Computed values

Compound; Space group; System; Functional; Remark; Result
cubic BaSnO3(100)/palmierite-type Ba3P2O8(0001); -; -; r2SCAN+rVV10; -; "work of separation 0.650 J/m²; shortest distance across 2.15 Å; interface dipole 1.72 eV"
Sn4Cu3O12; Im-3; -; r2SCAN; -; "electrons per atom (filled shells, O 2p) 5.0; band centre from the Fermi level (filled shells, O 2p) -3.74 eV"
CaAsP; C2; -; r2SCAN; -; "mean Bader charge (Ca) 1.42 e; mean Bader charge (As) -0.65 e; mean Bader charge (P) -0.77 e"
ZnW3C2N2; P63/mmc; -; r2SCAN; -; bulk modulus 335 GPa
PtSn2S6; P-3m1; -; HSE06; -; calculated band gap 1.61 eV
BSF7; P213; -; a learned potential, harmonic, on a structure that the potential relaxed and DFT didn't; -; "lowest optical phonon at Γ (negative if imaginary) by a learned potential -14 cm⁻¹; highest phonon at Γ without the LO shift by a learned potential 1174 cm⁻¹; lowest phonon among the waves that double the cell (negative if imaginary) by a learned potential -9 cm⁻¹; top of the phonon spectrum by a learned potential 1193 cm⁻¹"
Ag2GeS3; Cmc21; hole carriers; r2SCAN+SOC; The undoped crystal's own electrons and holes change the coefficient by 10 μV/K or more up to 10¹⁸ per cm³ at 900 K, and the second set's often at heavier doping and lower temperature too. Those values hang on the gap, and on giving electrons and holes the same relaxation time. r2SCAN usually makes a gap too narrow. HSE06 gives these bands a gap of 1.62 eV; "highest power factor over relaxation time (300 K) 7.0 ×10¹⁰ W/(m K² s); highest power factor over relaxation time (600 K) 18 ×10¹⁰ W/(m K² s); highest power factor over relaxation time (900 K) 30 ×10¹⁰ W/(m K² s)"
SnCr8Cu3S16; R3m; -; r2SCAN; -; "mean on site force constant (Cu) 75 N/m; mean on site force constant (Cr) 184 N/m; mean on site force constant (Sn) 211 N/m; mean on site force constant (S) 152 N/m"